Calculated properties

BaMg2Bi2 (space group P-3m1) was studied in r²SCAN+rVV10, quasi-harmonic to first order, at constant pressure, with the electrons' part, if any, where its r2SCAN-calculated heat capacity Cp at 300 K equals 122.0 J/(mol K).